Calculated properties

Calculations on In2SnSe (I-42d) with HSE06 yield a unit-cell volume (16 atoms) of 530.1 Å³. With r2SCAN, we obtain for Lu3Sc2Ga3O12 (Ia-3d) a cell volume (Z = 8) of 1893 Å³ and a volume per atom of 11.83 Å³. With r2SCAN, we obtain for orthorhombic Ti-Cu-Ga-Al compound TiCuGaAl (Pmmm) a volume of the unit cell of 57.24 Å³ and a number of atoms in the cell of 4. With PBEsol, we obtain for monoclinic hafnium nickel silicide HfNiSi$_{2}$ (P2$_{1}$/m) a unit cell volume of 113.0 Å³, a number of atoms in the cell of 8 and a volume per atom of 14.12 Å³. With optPBE-vdW, we obtain for tetragonal barium hafnium nitride BaHfN$_{2}$ (P4/nmm) a volume of the conventional unit cell of 145.4 Å³ and a number of atoms in the cell of 8. Calculations on tetragonal lithium aluminum telluride (P$\bar{4}$m2) with HSEsol yield a volume of the conventional unit cell of 115.6 Å³, a number of atoms in the cell of 4 and a volume per atom of 28.90 Å³. With r2SCAN, we obtain for TaNbN2 (P-6m2) a cell volume of 43.37 Å³ and a number of formula units Z of 1. Calculations on monoclinic potassium gold aluminum telluride K$_{2}$AuAl$_{3}$Te$_{6}$ (C2/c) with r2SCAN yield a unit cell volume (96 atoms) of 3265 Å³ and a volume per atom of 34.01 Å³. Calculations on c-boron phosphide with PET-OMat-S (machine-learned potential) yield a unit cell volume (Z = 4) of 93.94 Å³. Calculations on HfMoNi2Si8 (P2/m) with PET-OMat-S (machine-learned potential) yield a cell volume V (Z = 1) of 181.2 Å³. With rVV10, we obtain for monoclinic ordered W$_{0.5}$Mo$_{0.5}$S$_{0.5}$Se$_{1.5}$ (P2$_{1}$/m) a volume of the unit cell of 248.7 Å³, a number of atoms in the cell of 12 and a volume per atom of 20.73 Å³. With PBEsol, we obtain for anatase (titanium dioxide) a volume of the unit cell (Z = 4) of 136.2 Å³ and a volume per atom of 11.35 Å³. With LDA, we obtain for monoclinic mercury zinc sulfide HgZn$_{3}$S$_{4}$ (Cm) a conventional cell volume of 325.1 Å³ and a number of formula units Z of 2. With PBEsol, we obtain for tetragonal Pt-Cu compound Pt$_{2}$Cu$_{3}$ (I4/mmm) a unit-cell volume (Z = 2) of 128.8 Å³. With HSE06, we obtain for Ni6SiSb (P4/mmm) a unit cell volume (Z = 1) of 91.35 Å³. With PBEsol, we obtain for orthorhombic indium arsenate (Cmcm) a cell volume V (Z = 4) of 315.5 Å³ and a volume per atom of 13.14 Å³.